DFT results

PET-OMAD-S (machine-learned potential) predicts that cubic NbHf₃C₄ (Pm3̄m, cubic) has a unit cell volume (Z = 1) of 95.08 Å³. r²SCAN gives monoclinic Mg₃Hg₂Se₃Te₂ (Cm, monoclinic) a unit cell volume of 602.5 Å³ and a number of formula units Z of 2. r²SCAN gives rhombohedral Co₈TiSc₃ (R3m, rhombohedral) a unit cell volume (hexagonal axes, Z = 3) of 480.6 Å³. HSE gives cubic PbCo₄U (F4̄3m, cubic) a unit cell volume (24 atoms) of 329.7 Å³. GGA-PBEsol gives orthorhombic Mo₂Ti₂CN (Imm2, orthorhombic) a unit cell volume of 146.9 Å³, a number of formula units Z of 2 and a volume per atom of 12.24 Å³. MACE-MPA-0 (machine-learned potential) gives orthorhombic Mo₅WTa₆ (Immm, orthorhombic) a unit cell volume (24 atoms) of 406.0 Å³. r2SCANh gives orthorhombic VSr₃HO₄ (Pmmm, orthorhombic) a unit cell volume of 125.3 Å³, a number of formula units Z of 1 and a volume per atom of 13.92 Å³. GFN1-xTB (tight binding) predicts that AlB3N4 (Imm2) (remark: doubtful: it relaxed to a cell whose proportions differ from the given one's by over 8%) has a unit cell volume of 184.8 Å³, a number of atoms in the cell of 16 and a volume per atom of 11.55 Å³. MACE-MPA-0+D3(BJ) (machine-learned potential) gives rhombohedral KCsO₈BrCl (R3m, rhombohedral) a unit cell volume (hexagonal axes) of 661.6 Å³, a number of atoms in the cell of 36 and a volume per atom of 18.38 Å³. r²SCAN gives GaAs a unit cell volume of 182.0 Å³ and a number of formula units Z of 4. GGA-PBEsol predicts that orthorhombic Mo₅B₆ (Cmmm, orthorhombic) has a unit cell volume (22 atoms) of 214.0 Å³. r2SCAN+rVV10 gives tetragonal Cd₅Li₂SiTe₈ (I4̄m2, tetragonal) a unit cell volume (32 atoms) of 1044 Å³ and a volume per atom of 32.61 Å³. r2SCAN+D3(BJ)-ATM gives Cs2BaPtO4 (I-4m2) a unit cell volume (16 atoms) of 322.6 Å³. r²SCAN gives trigonal PtRh₂In₆ (P3̄m1, trigonal) a unit cell volume of 192.0 Å³ and a number of atoms in the cell of 9. SevenNet-0 (machine-learned potential) predicts that tetragonal NiNbSi (P4₂22, tetragonal) has a unit cell volume of 187.1 Å³, a number of formula units Z of 4 and a volume per atom of 15.59 Å³. r²SCAN predicts that orthorhombic HfCa₂O₄ (Pbam, orthorhombic) has a unit cell volume (Z = 2) of 183.4 Å³ and a volume per atom of 13.10 Å³. r2SCAN+SOC predicts that rhombohedral ReB₃ (R3̄m, rhombohedral) has a unit cell volume (hexagonal axes) of 217.5 Å³ and a number of atoms in the cell of 24. MACE-MPA-0 (machine-learned potential) gives triclinic SnHfLi₄Na₄O₈ (P1̄, triclinic) a unit cell volume (18 atoms) of 224.5 Å³. HSE predicts that cubic PtCeBa₂O₆ (Fm3̄m, cubic) has a unit cell volume (Z = 4) of 591.2 Å³. PET-OMat-S+D3(BJ) (machine-learned potential) predicts that tetragonal ZnMg₃O₄ (P4/mmm, tetragonal) has a unit cell volume of 76.06 Å³ and a number of formula units Z of 1. WC predicts that tetragonal Mg₂LiNS (P4/mmm, tetragonal) has a unit cell volume of 67.53 Å³ and a number of formula units Z of 1. GFN1-xTB (tight binding) predicts that 3R-NbSe₂ (R3m, rhombohedral) has a unit cell volume (hexagonal axes, Z = 3) of 158.8 Å³. rVV10 gives V4S5Te3 (P3m1) a unit cell volume of 255.2 Å³ and a number of formula units Z of 1. vdW-DF-C09 predicts that monoclinic InCd₂AgSe₄ (Cm, monoclinic) has a unit cell volume of 449.7 Å³ and a number of formula units Z of 2.